Simulation summary

compound, symmetry, functional, lowest optical phonon at the zone centre (negative if imaginary) [cm⁻¹], mean linear thermal expansion coefficient at 300 K [10⁻⁶/K], mean Grüneisen parameter at 300 K, heat capacity at constant pressure at 300 K [J/(mol K)], entropy at 298.15 K [J/(mol K)]
TiScBa2O6, Fm-3m, DFT-r2SCAN, 120.2, 9.383, 1.647, 216.8, 235.1
GaIn3PAs3, R3m, PET-OMAD-S (machine-learned potential), 35.62, 5.996, 0.703, 188.56, 291.44
MoSi2-type PdTi2, -, DFT-PBEsol, 158.1, 9.558, 1.762, 71.88, 94.86
TiCu2P2, P-3m1, DFT-r2SCAN, 123.2, 12.74, 2.021, 115.55, 142.30